Calculated properties

KTlSe (space group Pnma) / r2SCAN meta-GGA / density: 5.49 g/cm³ / energy above competing phases: 28 meV/atom / cohesive energy: 2.69 eV/atom
LiMg$_{4}$Sb$_{3}$ (space group P-31m) / r2SCAN+rVV10 / density: 3.95 g/cm³ / cohesive energy: 2.66 eV/atom
Sc$_{3}$SnB (space group Pm-3m) / GGA-PBE / density: 4.36 g/cm³ / energy above competing phases: 5 meV/atom / cohesive energy: 4.97 eV/atom / states at Fermi level: 0.29 per eV per atom
CrB-type niobium monoboride / r2SCAN meta-GGA / density: 7.54 g/cm³ / energy above competing phases: -49 meV/atom / cohesive energy: 7.14 eV/atom / states at Fermi level: 0.23 per eV per atom [measured: density = 7.6 g/cm³ (Bf, orthorhombic)]
Ta$_{5}$Ge$_{3}$N (space group P6$_{3}$/mcm) / r2SCAN meta-GGA / density: 14.05 g/cm³ / cohesive energy: 6.80 eV/atom / states at Fermi level: 0.32 per eV per atom
LaAuO2 (space group P63/mmc) / r2SCAN meta-GGA / density: 7.87 g/cm³ / energy above competing phases: 62 meV/atom / cohesive energy: 5.63 eV/atom
monoclinic sodium manganese dioxide / r2SCAN meta-GGA / density: 4.25 g/cm³ / energy above competing phases: -59 meV/atom / cohesive energy: 4.57 eV/atom [measured: NaMnO2 (β, Pmmn): density = 4.2 g/cm³]
Hf$_{3}$HgB$_{4}$ (space group P-6m2) / r2SCAN meta-GGA / density: 12.69 g/cm³ / energy above competing phases: 4 meV/atom / cohesive energy: 6.37 eV/atom / states at Fermi level: 0.18 per eV per atom